Simulation summary

formula  symmetry  functional  result
CuS  #216  r2SCAN meta-GGA  volume of the conventional unit cell 137.8 Å³; number of formula units Z 4
AlIn<sub>2</sub>P<sub>3</sub>  #156  GGA-PBEsol  volume of the conventional unit cell 141.9 Å³; number of atoms in the cell 6; volume per atom 23.66 Å³
wurtzite GaP  P63mc  SCAN+rVV10  volume of the conventional unit cell 80.51 Å³; number of atoms in the cell 4
Sr<sub>2</sub>P  #227  r2SCAN meta-GGA  volume of the conventional unit cell 2023 Å³; number of formula units Z 16; volume per atom 42.15 Å³
SnAg<sub>2</sub>Cl<sub>6</sub>  #148  r2SCAN+D3(BJ)  volume of the conventional unit cell (hexagonal axes, Z = 3) 647.7 Å³
CaLa  #166  GGA-PBEsol  volume of the conventional unit cell (hexagonal axes, Z = 3) 220.0 Å³
SrNi2As2  P-3m1  PET-OMat-S (machine-learned potential)  volume of the conventional unit cell 98.33 Å³; number of atoms in the cell 5
SrRuCoO6  P312  MACE-MPA-0 (machine-learned potential)  volume of the conventional unit cell 120.7 Å³; number of atoms in the cell 9
Ca<sub>5</sub>Na<sub>2</sub>I<sub>12</sub>  #12  r2SCAN meta-GGA  volume of the conventional unit cell (38 atoms) 1570 Å³; volume per atom 41.32 Å³
Ga4AlP2Bi3  Cm  PET-MAD-S 1.6 (machine-learned potential)  volume of the conventional unit cell 535.6 Å³; number of formula units Z 2
Sb<sub>4</sub>O<sub>4</sub>SeS  #6  HSE06+D3(BJ)  volume of the conventional unit cell 202.3 Å³; number of formula units Z 1
Al<sub>2</sub>ScYO<sub>6</sub>  #14  GGA-PBEsol  volume of the conventional unit cell 226.2 Å³; number of atoms in the cell 20; volume per atom 11.31 Å³
NaRhF₆  R3̄  BLYP  volume of the conventional unit cell (hexagonal axes, Z = 3) 365.8 Å³
GaInSbAs  #33  HSE06 hybrid DFT  volume of the conventional unit cell 455.7 Å³; number of atoms in the cell 16; volume per atom 28.48 Å³
BaIr3ZnAl4  Cmcm  GGA-PBEsol  volume of the conventional unit cell (36 atoms) 658.8 Å³; volume per atom 18.30 Å³
HfCr<sub>2</sub>O<sub>8</sub>  #63  r2SCAN+rVV10  volume of the conventional unit cell 690.4 Å³; number of atoms in the cell 44; volume per atom 15.69 Å³